r2SCAN predicts that Ba8Sr2Au (C2/m) has an electrons outside the atoms per formula unit of 0.30. r2SCAN gives the 121Sb Mössbauer spectrum of La8RhSb2 (C2/m) an isomer shift against InSb (Sb) of 1.28 mm/s, a quadrupole coupling (Sb) of 1.70 mm/s, a field gradient Vzz (Sb) of -3.87 ×10²¹ V/m² and a field gradient's asymmetry (Sb) of 0.63.